cubic SnTe₂ (space group Pa-3, no. 205) / r2SCAN meta-GGA / magnetic moment 0.00 μB/formula unit
tetragonal Ru₂CoPtNi₂ (space group P4mm, no. 99) / r2SCAN meta-GGA (remark: another spin order may be lower) / magnetic moment 2.77 μB/formula unit
double perovskite Cs₂NaBiI₆ / DFT (PBE) / magnetic moment 0.00 μB/formula unit
trigonal Li₂Mn₂Al₂O₇ (space group P-31c, no. 163) / PBE+U (remark: another spin order may be lower) / magnetic moment 8.00 μB/formula unit
trigonal RuAs₂O₆ (space group P-31m, no. 162) / r2SCAN meta-GGA / magnetic moment 0.00 μB/formula unit
FeCo2Ni (space group P-6m2) / DFT (PBEsol) (remark: another spin order may be lower) / magnetic moment 6.12 μB/formula unit
Mo2CoAs3 (space group P63/mmc) / r2SCAN+rVV10 (remark: the magnetic order is undecided) / magnetic moment 0.00 μB/formula unit
antiperovskite Ca3SnO (space group Pm-3m) / r2SCAN meta-GGA / magnetic moment 0.00 μB/formula unit
monoclinic Na₅WSbSe₈ (space group C2, no. 5) / r2SCAN meta-GGA / magnetic moment 0.00 μB/formula unit
Mn2FeSb2 (space group Pnma) / r2SCAN meta-GGA / magnetic moment 0.00 μB/formula unit
monoclinic BiHfF₇ (space group P2₁, no. 4) / r2SCAN meta-GGA / magnetic moment 0.00 μB/formula unit
hexagonal TiWP₂ (space group P-6m2, no. 187) / DFT (PBE) / magnetic moment 0.00 μB/formula unit
Na3Fe2S4 (space group P-1) / r2SCAN meta-GGA / magnetic moment 0.00 μB/formula unit
monoclinic Sm₂CoAlO₆ (space group P2₁/c, no. 14) / r2SCAN+U (remark: 4f moments left out) / magnetic moment 0.00 μB/formula unit
rhombohedral ScTi₂W₄C₇ (space group R-3m, no. 166) / r2SCAN meta-GGA / magnetic moment 0.00 μB/formula unit
orthorhombic Mn₃PdNi₄ (space group Pmm2, no. 25) / HSE06 hybrid DFT (remark: not the ground state) / magnetic moment 14.80 μB/formula unit
K2SeBr6 (space group Fm-3m) / r2SCAN meta-GGA / magnetic moment 0.00 μB/formula unit
BaAlGeN3 (space group Pmn21) / HSE06 hybrid DFT / magnetic moment 0.00 μB/formula unit
monoclinic Li₂CrBr₄ (space group C2/m, no. 12) / r2SCAN meta-GGA / magnetic moment 0.00 μB/formula unit
monoclinic Cu₁₆Mg₇TiO₃₂ (space group C2, no. 5) / r2SCAN+U (remark: the magnetic order is undecided) / magnetic moment 2.00 μB/formula unit
LaSI (space group R-3m) / r2SCAN+rVV10 / magnetic moment 0.00 μB/formula unit
AuNb2Se6 (space group C2/m) / r2SCAN+rVV10 / magnetic moment 0.00 μB/formula unit
MnFePtNi (space group Pmmm) / DFT (PBEsol) (remark: another spin order may be lower) / magnetic moment 7.15 μB/formula unit
monoclinic Gd₃Lu₁₃O₂₄ (space group C2, no. 5) / r2SCAN meta-GGA / magnetic moment 7.00 μB/formula unit
1T-PtS₂ (space group P-3m1, no. 164) / r2SCAN meta-GGA / magnetic moment 0.00 μB/formula unit
orthorhombic NaCoO₂ (space group Pna2₁, no. 33) / r2SCAN meta-GGA / magnetic moment 0.00 μB/formula unit
monoclinic Fe₂CoPt₃ (space group P2/m, no. 10) / WC (remark: another spin order may be lower) / magnetic moment 8.98 μB/formula unit
tetragonal Na₃TaS₄ (space group P-42₁c, no. 114) / r2SCAN meta-GGA / magnetic moment 0.00 μB/formula unit
cubic HfNiIr₂ (space group Fm-3m, no. 225) / r2SCAN meta-GGA / magnetic moment 0.00 μB/formula unit
LaMn3AlN4 (space group P2/m) / r2SCAN meta-GGA / magnetic moment 0.11 μB/formula unit
Zr2PdAu (space group Pmc21) / r2SCAN meta-GGA / magnetic moment 0.3 μB/formula unit
Co4Ni3Ga (space group I4/mmm) / r2SCAN meta-GGA (remark: another spin order may be lower) / magnetic moment 8.74 μB/formula unit